Computed values

Crystal & Space group & Method & Result \\
\hline
A15 V3Pd & Pm-3n & r²SCAN & unit cell volume 109.6 Å³; number of formula units Z 2 \\
Bi1 F6 K1 Mg1 & P$\bar{3}$1c, trigonal & r²SCAN & unit cell volume (Z = 2) 310.1 Å³ \\
Be2 Se2 Te2 Th1 & Cccm, orthorhombic & r²SCAN & unit cell volume (Z = 4) 695.0 Å³ \\
Ba2NH & P-3m1 & r2SCAN+D3(BJ) & unit cell volume 89.85 Å³; number of atoms in the cell 4 \\
hafnium disulphide & R$\bar{3}$m, rhombohedral & r2SCAN+rVV10 & unit cell volume (hexagonal axes) 405.2 Å³; number of atoms in the cell 18; volume per atom 22.51 Å³ \\
Ag2 Sn2 Sr1 & I4/mmm, tetragonal & PET-OMAD-S (machine-learned potential) & unit cell volume 247.9 Å³; number of formula units Z 2 \\
Al1 As6 Ga2 In3 & Cm, monoclinic & PBE & unit cell volume 636.1 Å³; number of atoms in the cell 24 \\
Al1 Ba1 Bi1 Ge1 & I4/mmm, tetragonal & PBE & unit cell volume (Z = 4) 474.6 Å³; volume per atom 29.66 Å³ \\
2H-tungsten telluride & - & rev-vdW-DF2 & unit cell volume (Z = 2) 152.8 Å³ \\
Cd1 Ge2 Hg3 Te8 & C2, monoclinic & PET-MAD-S 1.6 (machine-learned potential) & unit cell volume 989.7 Å³; number of formula units Z 2 \\
Co8 Nb1 Ru4 Ta1 W2 & I4mm, tetragonal & r²SCAN & unit cell volume 400.1 Å³; number of formula units Z 2; volume per atom 12.50 Å³ \\
Co6 Ga1 La12 & Im$\bar{3}$, cubic & r²SCAN & unit cell volume (Z = 2) 1042 Å³ \\